Computed values

crystal; space group; method; unit cell volume (hexagonal axes) [Å³]; number of atoms in the cell
Tl2BaXeSe2; R-3m; r2SCAN+rVV10; 718.6; 18